DFT results

compound; symmetry; functional; result
V5Rh4Pt; P4/mmm; r2SCAN meta-GGA; "V 3d partial density of states at the Fermi level per eV per V atom 1.27; Rh 4d partial density of states at the Fermi level per eV per Rh atom 0.38; Pt 5d partial density of states at the Fermi level per eV per Pt atom 0.19"
orthorhombic Ti₃CO₂; Fddd; r2SCAN meta-GGA; "Ti 3d partial density of states at the Fermi level per eV per Ti atom 0.70; C 2p partial density of states at the Fermi level per eV per C atom 0.061; O 2p partial density of states at the Fermi level per eV per O atom 0.083"
hexagonal ZrMn₆Si₆; P6/mmm; r2SCAN meta-GGA; "Zr 4d partial density of states at the Fermi level per eV per Zr atom 0.37; Mn 3d partial density of states at the Fermi level per eV per Mn atom 0.31; Si 3p partial density of states at the Fermi level per eV per Si atom 0.082"
Hf3NiCu2Zn3; P-62m; r2SCAN meta-GGA; "Hf 5d partial density of states at the Fermi level per eV per Hf atom 1.25; Ni 3d partial density of states at the Fermi level per eV per Ni atom 0.67; Cu 3d partial density of states at the Fermi level per eV per Cu atom 0.16; Zn 3d partial density of states at the Fermi level per eV per Zn atom 0.017"
Ba2Sr2Pt; C2/m; r2SCAN+rVV10; "Ba 5d partial density of states at the Fermi level per eV per Ba atom 0.64; Sr 4d partial density of states at the Fermi level per eV per Sr atom 0.48; Pt 5d partial density of states at the Fermi level per eV per Pt atom 0.044"
Ca2Rh3As2; C2/m; r2SCAN meta-GGA; "Ca 3d partial density of states at the Fermi level per eV per Ca atom 0.26; Rh 4d partial density of states at the Fermi level per eV per Rh atom 0.77; As 4s partial density of states at the Fermi level per eV per As atom 0.025; As 4p partial density of states at the Fermi level per eV per As atom 0.43"
monoclinic SrIn(PO₄)₂; C2/m; r2SCAN meta-GGA; "Sr 4d partial density of states at the Fermi level per eV per Sr atom 0.026; In 5s partial density of states at the Fermi level per eV per In atom 0.003; In 5p partial density of states at the Fermi level per eV per In atom 0.015; P 3p partial density of states at the Fermi level per eV per P atom 0.008; O 2p partial density of states at the Fermi level per eV per O atom 0.62"
rhombohedral Pd₂PtAu; R3m; r2SCAN meta-GGA; "Pd 4d partial density of states at the Fermi level per eV per Pd atom 1.24; Pt 5d partial density of states at the Fermi level per eV per Pt atom 1.52; Au 5d partial density of states at the Fermi level per eV per Au atom 0.17"
trigonal MnCo₃Ga₂; P3̄m1; r2SCAN meta-GGA; "Mn 3d partial density of states at the Fermi level per eV per Mn atom 0.54; Co 3d partial density of states at the Fermi level per eV per Co atom 0.76; Ga 4s partial density of states at the Fermi level per eV per Ga atom 0.022; Ga 4p partial density of states at the Fermi level per eV per Ga atom 0.23"
monoclinic BaSr₅Au₄; C2/m; r2SCAN meta-GGA; "Ba 5d partial density of states at the Fermi level per eV per Ba atom 1.01; Sr 4d partial density of states at the Fermi level per eV per Sr atom 0.80; Au 5d partial density of states at the Fermi level per eV per Au atom 0.036"
orthorhombic niobium dioxide (NbO₂); Pbca; r2SCAN meta-GGA; "Nb 4d partial density of states at the Fermi level per eV per Nb atom 0.27; O 2p partial density of states at the Fermi level per eV per O atom 0.028"
triclinic Cu₂FeV₃(PO₄)₆; P1; r2SCAN+U; "Cu 3d partial density of states at the Fermi level per eV per Cu atom 3.14; Fe 3d partial density of states at the Fermi level per eV per Fe atom 0.034; V 3d partial density of states at the Fermi level per eV per V atom 0.38; P 3p partial density of states at the Fermi level per eV per P atom 0.014; O 2p partial density of states at the Fermi level per eV per O atom 0.056"